## tetragonal magnesium fluoride
DFT (r2SCAN) results
mean static relative permittivity εs: 5.0
mean polar optical phonon energy: 70 meV
average phonon energy: 41 meV
experimental value: static permittivity = 5.1 (ceramic, hot-pressed)

## Hf2TiO6 (P42/mnm)
DFT (r2SCAN) results
mean static relative permittivity εs: 43.2
mean polar optical phonon energy: 85 meV
average phonon energy: 45 meV

## MgCdZn2Te4 (I-42m)
DFT (r2SCAN) results
mean static relative permittivity εs: 9.5
mean polar optical phonon energy: 25 meV
average phonon energy: 16 meV

## CuBe2GaTe4 (I-42m)
DFT (r2SCAN) results
mean static relative permittivity εs: 10.2
mean polar optical phonon energy: 37 meV
average phonon energy: 25 meV